DFT results

| formula | symmetry | method | remark | result |
|---|---|---|---|---|
| GdCl₃ (gadolinium chloride) | Cmcm, #63 | r2SCAN+rVV10 | - | mean Bader charge on gadolinium atoms 2.11 e; mean Bader charge on chlorine atoms -0.70 e |
| strontium vanadium fluoride (SrVF₇) | P2₁/m, #11 | r²SCAN | - | Fröhlich polaron coupling constant for holes 11.3; average longitudinal optical (LO) phonon energy 40 meV |
| CaMgSi₂P₄ | I-4, #82 | r²SCAN | - | no 2.944; refractive index for light polarized along the c axis 2.863 |
| I-42d AgGaTe2(103) on P63/mmc MoSe2(0001) | - | r2SCAN+rVV10 with HSE06 band edges | - | valence-band offset (film minus the substrate) 0.294 eV; conduction-band offset (film minus the substrate) -0.0483 eV |
| CaAl₂Ge₂O₈ | P-3, #147 | r²SCAN | - | modulus of the aluminum nuclear quadrupole coupling e²Qq/h 2.33 MHz; Al NQR frequency ν_NQR (highest line) 0.699 MHz; principal EFG component Vzz at the Ge site -3.49 ×10²¹ V/m²; asymmetry parameter of the electric field gradient at Ge 0.00; modulus of the germanium nuclear quadrupole coupling e²Qq/h 16.6 MHz; Ge NQR frequency ν_NQR (highest line) 2.76 MHz |
| non-crystalline Zr₆₀B₂₆Ta₁₄ | - | r²SCAN | a learned potential made the glass | DC electrical resistivity at 300 K in the Kubo–Greenwood formalism 178 uOhm cm |
| calcium ruthenium germanide (CaRu₂Ge₂) | I4/mmm, #139 | r2SCAN+DMFT at 600 K with a fixed double counting | - | relative DMFT spectral weight of the magnetic ions at the poorer gap edge (taken as 0 for no gap or a gap set by a wide band) 0.00 % |
| CdSe (cadmium selenide) | P6₃mc, #186 | r2SCAN with spin–orbit coupling | - | VB spin splitting 0.00 meV; conduction-band spin splitting Δc 0.00 meV |